First-principles data

A neutral germanium antisite on the gallium site (Ge_Ga) (site 1 of 3) in Sr2ZnGa4Ge3 (space group P-4m2, No. 115) (calculated in a cell of 40 atoms) was studied in r2SCAN meta-GGA, where its density of electronic states g(E) within roughly 0.4 eV on either side of the Fermi level equals 0.260 states/eV per atom. InGaCdO4 (space group Imma, No. 74) was studied in HSE06 hybrid DFT, where its calculated lowest direct bandgap equals 2.746 eV.